Simulation summary

formula; space group; functional; result
orthorhombic Hf₂GaAl; Amm2; r²SCAN; "energy above hull 34 meV/atom; cohesive energy 5.29 eV/atom; states at Fermi level 0.51 per eV per atom; unenhanced Sommerfeld coefficient 4.84 mJ/(mol K²); density 10.19 g/cm³; formation energy with spin-orbit coupling -0.507 eV/atom"
orthorhombic V₆Cr₅Fe; Immm; r²SCAN; "energy above hull 12 meV/atom; cohesive energy 4.20 eV/atom; states at Fermi level 0.74 per eV per atom; unenhanced Sommerfeld coefficient 21.0 mJ/(mol K²); density 6.80 g/cm³"